Calculated properties

1. Ca2MgCu4Ga3 (space group P-4m2): r2SCAN unit cell volume (10 atoms) 180.8 Å³, volume per atom 18.08 Å³
2. BaCa3Pd (space group P63/mmc): r2SCAN unit cell volume 401.5 Å³, number of formula units Z 2, volume per atom 40.15 Å³
3. NiPt3Co4 (space group C222): r2SCAN unit cell volume (Z = 2) 203.8 Å³
4. Pb2Zn3S3Te2 (space group R3m): HSE06 unit cell volume (hexagonal axes) 862.8 Å³, number of formula units Z 3
5. Ta2N3Cl (space group C2/m): r2SCAN unit cell volume 382.1 Å³, number of atoms in the cell 24, volume per atom 15.92 Å³
6. Li3TaS4 (space group I-42m): r2SCAN unit cell volume (Z = 2) 347.7 Å³, volume per atom 21.73 Å³
7. In3Li5O4 (space group C2/m): PBE unit cell volume (Z = 2) 341.5 Å³
8. SiC2O4 (space group C2/c): r2SCAN+rVV10 unit cell volume (Z = 4) 353.8 Å³
9. BaMn8O16 (space group P2/c): r2SCAN+U unit cell volume (Z = 2) 560.5 Å³, volume per atom 11.21 Å³
10. YCrSb3 (space group Pbcm): r2SCAN unit cell volume (Z = 4) 487.2 Å³
11. WS4 (space group Ibam): r2SCAN+rVV10 unit cell volume 412.4 Å³, number of formula units Z 4
12. TaNb5HgBi (space group Cmcm): r2SCAN unit cell volume 658.2 Å³, number of formula units Z 4
13. CsCl-type strontium oxide: r2SCAN unit cell volume (Z = 1) 30.09 Å³, volume per atom 15.05 Å³
14. Hf6TaN8 (space group Fm-3m): r2SCAN unit cell volume 720.0 Å³, number of formula units Z 4
15. ordered Hf0.5Ti0.5O2 (space group C2/m): PBEsol (remark: doubtful) unit cell volume 300.2 Å³, number of atoms in the cell 24, volume per atom 12.51 Å³
16. Ag4LaY (space group F-43m): HSEsol unit cell volume (24 atoms) 525.2 Å³